Within DFT-HSE06, PbHfO3 [Amm2] is found to have a unit cell volume of 284.0 Å³, a number of atoms in the cell of 20 and a volume per atom of 14.20 Å³.
Within AM05, intermetallic FeIr2Al3 [P4/mmm] is found to have a unit cell volume (Z = 1) of 75.94 Å³.
Within r2SCAN+rVV10, Sr2InPuS5 (strontium indium plutonium sulfide) [Cmc2_1] is found to have a unit cell volume (Z = 4) of 883.4 Å³ and a volume per atom of 24.54 Å³.
Within DFT-PBE, Cu3AsS4 [P-43m] is found to have a unit cell volume (8 atoms) of 189.2 Å³.
Y4SbAs3 [Pm-3m] was studied in vdW-DF-C09, where its unit cell volume equals 201.6 Å³ and its number of formula units Z equals 1.
Ba2ScTaO6 [P4/mmm] was studied in PET-OMat-S (machine-learned potential), where its unit cell volume equals 144.1 Å³ and its number of atoms in the cell equals 10.
Within DFT-HSE06, Ca4ZnCu5Al2 [Amm2] is found to have a unit cell volume (24 atoms) of 460.5 Å³.
Within r2SCAN-L, CaIrAl4Si2 [P4/mmm] is found to have a unit cell volume of 142.6 Å³ and a number of formula units Z of 1.
Within BEEF-vdW, intermetallic Ti2TaAl9 [Fmmm] is found to have a unit cell volume (48 atoms) of 761.4 Å³ and a volume per atom of 15.86 Å³.
Within rev-vdW-DF2, Ge6SnSe8 [R-3] is found to have a unit cell volume (hexagonal axes, 45 atoms) of 1161 Å³.
Within PBE+D3(BJ), Al2SeS [R3m] is found to have a unit cell volume (hexagonal axes) of 274.5 Å³ and a number of formula units Z of 3.
Within SevenNet-0 (machine-learned potential), intermetallic Ag5Al2 [R-3m] is found to have a unit cell volume (hexagonal axes) of 365.8 Å³ and a number of atoms in the cell of 21.
Within DFT-r2SCAN, Cs2GaAlH6 (cesium gallium aluminum hydride) [C2/m] is found to have a unit cell volume of 815.2 Å³ and a number of atoms in the cell of 40.
Ni5Ge (nickel germanide) [P2/m] was studied in DFT-r2SCAN, where its unit cell volume equals 65.33 Å³, its number of formula units Z equals 1 and its volume per atom equals 10.89 Å³.
HfZr2SiN2 [Amm2] was studied in DFT-PBEsol, where its unit cell volume equals 198.6 Å³ and its number of formula units Z equals 2.
Within r2SCAN+D4, Mg2Hg2Se3Te [P3m1] is found to have a unit cell volume of 234.4 Å³ and a number of formula units Z of 1.
CaV2Se4 (calcium vanadium selenide) [Pnma] was studied in DFT-PBEsol, where its unit cell volume (28 atoms) equals 566.4 Å³.
MoRuSi (molybdenum ruthenium silicide) [Pnma] was studied in PET-MAD-S 1.6 (machine-learned potential), where its unit cell volume equals 166.1 Å³, its number of formula units Z equals 4 and its volume per atom equals 13.84 Å³.
CsCl-type LuZn was studied in BLYP, where its unit cell volume equals 42.73 Å³, its number of formula units Z equals 1 and its volume per atom equals 21.37 Å³.
Li2CoSi2N5 [Cmc2_1] was studied in DFT-r2SCAN, where its unit cell volume (Z = 4) equals 397.2 Å³.
MgCd2Sb2 [P-3m1] was studied in DFT-PBEsol, where its unit cell volume (Z = 1) equals 130.0 Å³.
Within DFT-HSE06, AgCuPS4 [I-4] is found to have a unit cell volume (Z = 2) of 308.7 Å³.
ZrPt3Si3Ge [Pm] was studied in DFT-PBEsol, where its unit cell volume (8 atoms) equals 126.2 Å³ and its volume per atom equals 15.78 Å³.
Within PET-OMat-S (machine-learned potential), intermetallic Co7Ag3 [Amm2] is found to have a unit cell volume of 264.3 Å³, a number of atoms in the cell of 20 and a volume per atom of 13.21 Å³.
Within DFT-PBEsol, infinite-layer SrCuO2 is found to have a unit cell volume (4 atoms) of 52.05 Å³.
Ag3W2O8 (silver tungsten oxide) [C2/m] was studied in DFT-HSE06, where its unit cell volume (26 atoms) equals 425.6 Å³ and its volume per atom equals 16.37 Å³.
Within r2SCAN+D3(BJ), RhPoAt [C2/m] is found to have a unit cell volume of 356.9 Å³ and a number of atoms in the cell of 12.
Within TM, CsBe4As2P [C2/m] is found to have a unit cell volume (Z = 2) of 279.2 Å³.
Within DFT-r2SCAN, Bi2O2Se [I4/mmm] is found to have a unit cell volume (10 atoms) of 185.9 Å³.
Within SevenNet-l3i5 (machine-learned potential), Co3Ni3Sn4S4 [Cm] is found to have a unit cell volume (Z = 2) of 459.3 Å³.
Within DFT-r2SCAN, Na2HgGeS4 [I-42m] is found to have a unit cell volume of 402.1 Å³, a number of atoms in the cell of 16 and a volume per atom of 25.13 Å³.
Tl2AgSbSe4 [C2/c] was studied in r2SCAN+rVV10, where its unit cell volume equals 803.5 Å³, its number of atoms in the cell equals 32 and its volume per atom equals 25.11 Å³.